DFT results

| crystal | symmetry | theory | result |
|---|---|---|---|
| Sr2MgAs2 | Ibam | r2SCAN+rVV10 | conventional cell volume (Z = 4) 563.4 Å³ |
| β-TaRu | - | DFT-r2SCAN | conventional cell volume (Z = 1) 31.54 Å³ |
| Ni2Zr | Fd-3m | DFT-r2SCAN | conventional cell volume 330.5 Å³; number of atoms in the cell 24 |
| GaAlIn2P4 | Pm | PET-OMAD-S (machine-learned potential) | conventional cell volume 181.4 Å³; number of formula units Z 1; volume per atom 22.68 Å³ |
| Al4Ag | R-3m | DFT-PBEsol | conventional cell volume (hexagonal axes, 15 atoms) 243.4 Å³ |
| HfPI | Pmmn | HSE06+D3 | conventional cell volume (6 atoms) 162.0 Å³; volume per atom 27.00 Å³ |
| CuBSSe | Cc | DFT-r2SCAN | conventional cell volume 246.6 Å³; number of atoms in the cell 16; volume per atom 15.41 Å³ |
| URe2Si2 | I4/mmm | DFT-r2SCAN | conventional cell volume (10 atoms) 170.3 Å³ |
| Co8CuLi7C32O32 | R3m | DFT-r2SCAN | conventional cell volume (hexagonal axes, Z = 3) 4087 Å³ |
| InGa3Sb4 | P-43m | DFT-PBEsol | conventional cell volume 240.6 Å³; number of formula units Z 1 |
| Ga4NiCo3Ir4Fe2Hf2 | Fmm2 | MACE-MPA-0 (machine-learned potential) | conventional cell volume 897.0 Å³; number of atoms in the cell 64 |
| 1T-HfS2 | - | r2SCAN+D3(BJ) | conventional cell volume (Z = 1) 67.05 Å³ |
| TaInO4 | F-43m | DFT-r2SCAN | conventional cell volume 705.5 Å³; number of formula units Z 4 |
| Sb2B3N5 | Fmm2 | rev-vdW-DF2 | conventional cell volume (Z = 4) 491.4 Å³; volume per atom 12.28 Å³ |
| SiTe | R-3m | optB86b-vdW | conventional cell volume (hexagonal axes) 308.4 Å³; number of formula units Z 6 |
| Ta40ScSb8Se8 | C2 | DFT-r2SCAN | conventional cell volume (114 atoms) 2362 Å³ |